First-principles data

Crystal  Symmetry  System  Method  Remark  Result
monoclinic CuTi(PO4)2(1 0 -1) slab  P2_1/m  2 O termination above O  DFT-r2SCAN  -  outer atoms move out from slab middle (O) -0.06 Å
orthorhombic CaMgSi(1 0 1) slab  Pnma  CaSi termination above Ca  DFT-r2SCAN  -  outer atoms move out from slab middle (Ca) 0.09 Å; outer atoms move out from slab middle (Si) -0.12 Å
RbLuS2  R-3m  (0001) surface, ending in half a plane of Rb over S  r²SCAN+rVV10  The ionisation energy lies outside the usual range, so it may be wrong  outer atoms move out from slab middle (Rb) -0.32 Å
AuCu3-type LaPd3(1 0 0) slab  -  a half-occupied layer of Pd termination above LaPd  DFT-r2SCAN  -  outer atoms move out from slab middle (Pd) -0.32 Å
orthorhombic FeUSe3(0 1 0) slab  Cmcm  a half-occupied layer of Fe termination above Se  DFT-r2SCAN  -  outer atoms move out from slab middle (Fe) -1.74 Å
Sc2RhCuGa4  Amm2  (100) surface, ending in half a plane of ScCu over Ga  DFT-r2SCAN  -  outer atoms move out from slab middle (Sc) -0.46 Å; outer atoms move out from slab middle (Cu) -0.56 Å
orthorhombic Co2C(0 1 0) slab  Pnnm  Co termination above C  DFT-r2SCAN  -  outer atoms move out from slab middle (Co) -0.20 Å
SrRhGeN  P4/nmm  (101) surface, ending in Sr over Rh  DFT-r2SCAN  -  outer atoms move out from slab middle (Sr) -0.39 Å
monoclinic Ba2SiTe2S2(1 0 -4) slab  P2_1/m  Ba0.5Te0.5 (out of Ba2SiTe2S2) termination above a half-occupied layer of Ba2SiTe2S2, Ba1.5SiTe1.5S2 (out of Ba2SiTe2S2) and Ba2SiTe2S2  r²SCAN+rVV10  -  outer atoms move out from slab middle (Te) 0.05 Å; outer atoms move out from slab middle (Ba) -0.32 Å
orthorhombic LaMg2Ni(0 0 1) slab  Cmcm  Mg termination above LaNi  DFT-r2SCAN  -  outer atoms move out from slab middle (Mg) -0.09 Å
alpha-MnSe(1 0 0) slab  Fm-3m  MnSe termination above MnSe  DFT-r2SCAN  -  outer atoms move out from slab middle (Mn) -0.19 Å; outer atoms move out from slab middle (Se) 0.09 Å
cubic La21Mn8C12Sb7(1 1 0) slab  Fm-3m  2 Sb termination above 2 La and 4 La  DFT-r2SCAN  -  outer atoms move out from slab middle (Sb) -0.35 Å
tetragonal LuB2C2(1 0 1) slab  P4/mbm  a half-occupied layer of Lu termination above BC  DFT-r2SCAN  -  outer atoms move out from slab middle (Lu) -0.21 Å
CuAu-I ordered In0.5Ga0.5As(0 0 1) slab  -  a half-occupied layer of Ga termination above As  r²SCAN+rVV10  -  outer atoms move out from slab middle (Ga) -1.19 Å
CrB-type ZrPd(0 1 0) slab  -  Zr termination above Pd  DFT-r2SCAN  -  outer atoms move out from slab middle (Zr) -0.09 Å
orthorhombic LaIrO3(1 0 0) slab  Pnma  2 O termination above La  DFT-r2SCAN  -  outer atoms move out from slab middle (O) -0.11 Å
monoclinic K2CuP4O12(0 1 0) slab  Cc  2 O termination above 2 P  DFT-r2SCAN  -  outer atoms move out from slab middle (O) 0.00 Å
tetragonal TiPt5Ga(0 0 1) slab  P4/mmm  a half-occupied layer of Ga termination above 2 Pt  DFT-r2SCAN  -  outer atoms move out from slab middle (Ga) -0.15 Å
D022 VNi3(1 1 2) slab  -  VNi3 termination above VNi3  DFT-r2SCAN  -  outer atoms move out from slab middle (V) -0.10 Å; outer atoms move out from slab middle (Ni) -0.02 Å
trigonal V6C5(0001) slab  P3_112  a half-occupied layer of C termination above 3 V  DFT-r2SCAN  -  outer atoms move out from slab middle (C) -0.16 Å
alpha2-Ti3Ga(0001) slab  -  Ti3Ga termination above Ti3Ga  DFT-r2SCAN  -  outer atoms move out from slab middle (Ti) -0.06 Å; outer atoms move out from slab middle (Ga) 0.01 Å
tetragonal CaFe2P2(1 0 1) slab  I4/mmm  P termination above Fe  DFT-r2SCAN  -  outer atoms move out from slab middle (P) 0.01 Å
monoclinic C6H4Cl3CsN2O3(0 0 1) slab  P2_1/m  Cl (out of HCl) termination above Cl, C, C, H (out of HCl) and N  r²SCAN+rVV10  -  outer atoms move out from slab middle (Cl) -0.01 Å
orthorhombic NbNiB(0 1 0) slab  Cmcm  Ni termination above Nb  DFT-r2SCAN  -  outer atoms move out from slab middle (Ni) -0.05 Å